DFT results

intermetallic Y4MgAg2Zn (space group R-3m, rhombohedral), (0001)-oriented surface, top layer a half layer of Mg, then Y by r2SCAN -> outer atoms move out from slab middle (Mg) -0.08 Å
Hg3CdSe4 (space group Pmn21), (010) surface, ending in HgCdSe2 over Hg2Se2 by r²SCAN+rVV10 -> outer atoms move out from slab middle (Se) 0.26 Å, outer atoms move out from slab middle (Cd) -0.68 Å, outer atoms move out from slab middle (Hg) -0.66 Å
intermetallic SrHgSn (space group P63mc, hexagonal), (10-10)-oriented surface, top layer a half layer of Sr, then HgSn by r2SCAN -> outer atoms move out from slab middle (Sr) -0.32 Å
α-PbO2-type SnO2 (space group Pbcn, orthorhombic), (010)-oriented surface, top layer 2 O, then Sn by r2SCAN -> outer atoms move out from slab middle (O) 0.05 Å
La3BiSe6 (space group Cmc21), (010) surface, ending in Bi over 3 Se and 3 La by r²SCAN+rVV10 -> outer atoms move out from slab middle (Bi) -1.60 Å
magnesium vanadium oxide (MgVO3) (space group Cmcm, orthorhombic), (101)-oriented surface, top layer MgVO3, then MgVO3 by r2SCAN -> outer atoms move out from slab middle (Mg) -0.05 Å, outer atoms move out from slab middle (V) -0.11 Å
LaSiP3 (space group P21/c, monoclinic), (010)-oriented surface, top layer P, then La by r2SCAN -> outer atoms move out from slab middle (P) 0.11 Å
cubic double perovskite Ba2ZnWO6, (100)-oriented surface, top layer a half layer of Ba, then O by r2SCAN -> outer atoms move out from slab middle (Ba) -0.24 Å
ordered In1.5Ga0.5O3 (space group R-3, rhombohedral), (10-11)-oriented surface, top layer a half layer of Ga, then O by r2SCAN -> outer atoms move out from slab middle (Ga) -0.23 Å
C40 TaSi2 (space group P6222), (0001) surface, ending in TaSi2 over TaSi2 by r2SCAN -> outer atoms move out from slab middle (Ta) -0.08 Å, outer atoms move out from slab middle (Si) 0.10 Å
In2Te3 (space group Imm2), (010) surface, ending in In over Te by r²SCAN+rVV10 -> outer atoms move out from slab middle (In) -0.41 Å
marcasite-type RuSb2, (110)-oriented surface, top layer Sb, then Sb and 2 Ru by r2SCAN -> outer atoms move out from slab middle (Sb) -0.48 Å
K3LiSi4 (space group Pnma), (001) surface, ending in 2 K over KSi by r2SCAN -> outer atoms move out from slab middle (K) -0.06 Å
beta-quartz SiO2, (11-22)-oriented surface, top layer O, then Si by r2SCAN -> outer atoms move out from slab middle (O) -0.28 Å
BiInTe2 (space group R-3m), (10-11) surface, ending in half a plane of In over Te by r²SCAN+rVV10 -> outer atoms move out from slab middle (In) -0.18 Å
scandium indium oxide (Sc3InO) (space group Pm-3m, cubic), (110)-oriented surface, top layer a half layer of Sc, then ScInO by r2SCAN -> outer atoms move out from slab middle (Sc) -0.08 Å
yttrium sulfide (Y6S5) (space group C2/m, monoclinic), (001)-oriented surface, top layer a half layer of S, then 3 Y by r2SCAN -> outer atoms move out from slab middle (S) -0.04 Å
Sr2Cu(BO3)2 (space group P21/c, monoclinic), (10-1)-oriented surface, top layer O (out of BO), then Sr, B (out of BO) and O by r2SCAN -> outer atoms move out from slab middle (O) -0.69 Å
Ho2Zn(SO4)2(TeO3)2 (space group P-1, triclinic), (001)-oriented surface, top layer a half layer of Zn, then O by r2SCAN -> outer atoms move out from slab middle (Zn) -0.58 Å
CdSiN2 (space group Pna21), (010) surface, ending in N over CdSi by r2SCAN -> outer atoms move out from slab middle (N) 0.03 Å
Ca3Ag2Al7 (space group R-3m), (0001) surface, ending in half a plane of Al over Ca by r2SCAN -> outer atoms move out from slab middle (Al) -0.15 Å
intermetallic LaPdIn4 (space group Cmcm, orthorhombic), (100)-oriented surface, top layer LaPdIn4, then LaPdIn4 by r2SCAN -> outer atoms move out from slab middle (La) -0.08 Å, outer atoms move out from slab middle (Pd) -0.17 Å
intermetallic TaAgAu (space group P4/nmm, tetragonal), (101)-oriented surface, top layer a half layer of Au, then TaAg by r2SCAN -> outer atoms move out from slab middle (Au) 0.01 Å
Li3PS4 (space group Pmn21, orthorhombic), (100)-oriented surface, top layer Li, then S by r2SCAN -> outer atoms move out from slab middle (Li) -0.68 Å
Ruddlesden–Popper Ba3Sn2O7, (112)-oriented surface, top layer a half layer of BaO, then Sn by r2SCAN -> outer atoms move out from slab middle (Ba) -0.03 Å, outer atoms move out from slab middle (O) 0.79 Å
magnesium titanium fluoride (MgTiF6) (space group R-3, rhombohedral), (11-20)-oriented surface, top layer a half layer of F, then a half layer of F and F by r2SCAN -> outer atoms move out from slab middle (F) 0.12 Å
NaBeB3O6 (space group Pna21, orthorhombic), (010)-oriented surface, top layer O, then Be by r2SCAN -> outer atoms move out from slab middle (O) -0.50 Å